Q: What does AMSET without the carriers' screening of phonons (r²SCAN's bands fitted to HSE06's, with spin-orbit coupling) give for MgSb2 [I4122, #98] (temperature: 300, bands: hse06, carriers: holes, doping: 19)?
A: The mobility of holes at 300 K by AMSET is 217 cm²/(V s), the mobility of holes at 300 K by AMSET along the second-best axis is 223 cm²/(V s), the share of polar phonons in the pure crystal's scattering of holes at 300 K is 93 %, the rate at which polar phonons scatter holes in the pure crystal at 300 K is 22.7 per ps, the mobility with 10¹⁹ holes per cm³ at 300 K by AMSET is 143 cm²/(V s) and the conductivity with 10¹⁹ holes per cm³ at 300 K by AMSET is 229 S/cm.